Computed values

According to r2SCAN+rVV10, rhombohedral MgIn2P2 in R-3m, No. 166 has a density of states within about 0.2 eV of the Fermi energy of 0.050 states/eV per atom.
At the r²SCAN level, tetragonal Mo2Ge in I4/mmm, No. 139 shows a density of states within about 0.2 eV of the Fermi energy of 0.641 states/eV per atom, an average electron speed at the Fermi level of 4.743 10⁵ m/s, a direction-averaged Drude plasma frequency of 5.518 eV, a Drude plasma frequency for light polarized in the basal plane of 5.487 eV, an unscreened plasma frequency along c of 5.580 eV and a mean ρ0 × λ over crystal directions of 9.202 10⁻¹⁶ Ω m².
At the PBEsol level, monoclinic Nb6Cr in C2/m, No. 12 ((010) biaxial strain, ε = +3%) shows a density of states within about 0.2 eV of the Fermi energy of 1.230 states/eV per atom, an E_strain of 20.34 meV atom⁻¹ and an average in-plane stress (σxx + σyy)/2 (tensile > 0) of 6.847 GPa.
According to HSE12s+SOC, Au2ZrP2 in P-3m1 has a density of states within about 0.2 eV of the Fermi energy of 0.075 states/eV per atom.
At the HSE06 level, PtAu in P63/mmc shows a density of states within about 0.2 eV of the Fermi energy of 0.380 states/eV per atom and an average electron speed at the Fermi level of 9.167 10⁵ m/s.
At the PBEsol level, orthorhombic Sn2Ge4SiC in Fmm2, No. 42 ([001] axis strained uniaxially by +1.6%) shows a density of states within about 0.2 eV of the Fermi energy of 0.059 states/eV per atom, an E_strain of 1.538 meV atom⁻¹ and a uniaxial stress σ (positive in tension) of 1.422 GPa.
At the LDA level, tetragonal Zr2TiAg in P42/mmc, No. 131 shows a density of states within about 0.2 eV of the Fermi energy of 1.370 states/eV per atom.
According to TM, trigonal Rh4NiCu in P3m1, No. 156 has a density of states within about 0.2 eV of the Fermi energy of 1.406 states/eV per atom, a degree of spin polarisation around EF of -7.89 % and a largest on-site spin moment of 0.840 μ_B.